DFT results

Formula & Space group & Functional & Remark & Result \\
\hline
BaAu2Si & I41/amd & DFT-PBEsol & - & cell volume (16 atoms) 450.8 Å³ \\
NaLiO & P4/nmm & DFT-r2SCAN & - & volume of the conventional unit cell 59.46 Å³; number of atoms in the cell 6; volume per atom 9.910 Å³ \\
AuRhCu2 & P4/mmm & PET-OMAD-S (machine-learned potential) & doubtful: it relaxed to a cell whose proportions differ from the given one's by over 8% & conventional cell volume (4 atoms) 53.14 Å³ \\
PbV$_{2}$O$_{6}$ & P$\bar{3}$1m & MACE-MPA-0 (machine-learned potential) & - & unit cell volume 120.0 Å³; number of atoms in the cell 9 \\
BaYAuTe$_{3}$ & P2$_{1}$/m & DFT-r2SCAN & - & cell volume (12 atoms) 402.3 Å³ \\
Y$_{2}$GaAl$_{4}$Si & Amm2 & DFT-HSE06 & - & cell volume (Z = 2) 303.9 Å³ \\
B2 CuPd & Pm$\bar{3}$m & DFT-PBE & - & unit-cell volume 27.41 Å³; number of atoms in the cell 2; volume per atom 13.70 Å³ \\
Sn$_{2}$GeSiO$_{8}$ & Cmmm & DFT-PBEsol & - & conventional cell volume 248.1 Å³; number of formula units Z 2 \\
LuFe$_{4}$P$_{12}$ & Im$\bar{3}$ & DFT (LDA) & - & unit cell volume (Z = 2) 448.6 Å³ \\
CuAsN$_{2}$ & I$\bar{4}$2d & PET-MAD-S 1.6 (machine-learned potential) & - & conventional cell volume (16 atoms) 176.1 Å³ \\
Cs$_{3}$Ta(O$_{2}$)$_{4}$ & I$\bar{4}$2m & r²SCAN+rVV10 & - & cell volume V (Z = 2) 442.8 Å³ \\
WAu$_{5}$ & Cmmm & DFT-r2SCAN & - & volume of the conventional unit cell (12 atoms) 206.7 Å³; volume per atom 17.22 Å³ \\
MnZnSb & P2$_{1}$/m & DFT-r2SCAN & - & unit cell volume (Z = 2) 113.5 Å³ \\
FeIr$_{3}$ & P4/mmm & DFT-HSE06 & - & unit cell volume 55.21 Å³; number of formula units Z 1 \\
LaPdSiH & P4/nmm & DFT-r2SCAN & - & volume of the unit cell (8 atoms) 138.3 Å³; volume per atom 17.29 Å³ \\
Sr$_{3}$Rh$_{2}$PaO$_{9}$ & C2/m & DFT-r2SCAN & - & unit cell volume 409.2 Å³; number of formula units Z 2 \\
Hf$_{4}$NiN$_{2}$ & Cmcm & DFT-r2SCAN & - & cell volume (Z = 4) 403.8 Å³ \\
Ba$_{3}$Al$_{2}$Se$_{6}$ & I4/mmm & MACE-MPA-0 (machine-learned potential) & - & conventional cell volume 657.0 Å³; number of formula units Z 2 \\
ZrAu$_{2}$Zn & Fm$\bar{3}$m & optB88-vdW & - & unit-cell volume (16 atoms) 290.4 Å³ \\
Ba$_{2}$BeN$_{2}$ & I4/mmm & PET-OMAD-S (machine-learned potential) & - & unit cell volume 200.5 Å³; number of atoms in the cell 10 \\
HfNbPd & P4/nmm & SevenNet-0 (machine-learned potential) & - & volume of the unit cell (Z = 2) 110.1 Å³ \\
Ca$_{2}$La$_{2}$Cu$_{4}$O$_{9}$ & C2/m & r²SCAN+rVV10 & - & unit-cell volume (Z = 2) 433.5 Å³ \\
NaSrP & P$\bar{6}$2m & DFT-PBEsol & - & volume of the conventional unit cell 222.3 Å³; number of atoms in the cell 9 \\
LaPdCo$_{4}$ & Cmmm & DFT-r2SCAN & - & cell volume V 186.3 Å³; number of formula units Z 2 \\
Hf$_{3}$Zr$_{2}$S$_{8}$Te$_{2}$ & Cm & rVV10 & - & unit cell volume 755.0 Å³; number of atoms in the cell 30 \\
NiCuTe & F$\bar{4}$3m & DFT (LDA) & - & unit cell volume (12 atoms) 188.6 Å³; volume per atom 15.71 Å³ \\
Y$_{3}$Zr$_{7}$Si$_{6}$ & Pm & DFT-r2SCAN & - & unit cell volume 330.7 Å³; number of formula units Z 1 \\
AgPtAu$_{6}$ & I4/mmm & EAM (force field) & - & cell volume V (16 atoms) 265.7 Å³ \\
Au$_{2}$Cu$_{2}$Sn & P4/mbm & DFT-r2SCAN & - & unit cell volume (Z = 2) 164.2 Å³ \\
CsGe$_{2}$Br$_{5}$ & P1 & r²SCAN+rVV10 & - & cell volume (8 atoms) 271.0 Å³ \\
ZrPt$_{2}$Ag & P4/mmm & mBEEF & - & conventional cell volume 67.39 Å³; number of atoms in the cell 4 \\
Ag$_{4}$Au$_{4}$Al & Cm & r²SCAN+D3(BJ)-ATM & - & unit cell volume (Z = 2) 304.4 Å³; volume per atom 16.91 Å³ \\